{"compound": "Ti₂Co₂Au", "space_group": "P4/mbm", "method": "r2SCAN meta-GGA", "energy above the hull (EAH) [meV/atom]": 83, "cohesive energy [eV per atom]": 4.76, "electronic density of states at the Fermi level N(EF) [per eV per atom]": 0.60, "bare linear specific-heat coefficient γb [mJ/(mol K²)]": 7.05, "density ρ [g/cc]": 9.92, "DFT+SOC formation energy [eV per atom]": -0.324}
{"compound": "Hf2Zn2In", "space_group": "P4/mbm", "method": "r2SCAN meta-GGA", "energy above the hull (EAH) [meV/atom]": 16, "cohesive energy [eV per atom]": 3.89, "electronic density of states at the Fermi level N(EF) [per eV per atom]": 0.46, "bare linear specific-heat coefficient γb [mJ/(mol K²)]": 5.35, "density ρ [g/cc]": 10.81, "DFT+SOC formation energy [eV per atom]": -0.277}